HSE06 with r²SCAN's spin-orbit shift gives a BiOCl/Bi2Te3 van der Waals heterostructure a calculated upper sheet's gap of 3.51 eV.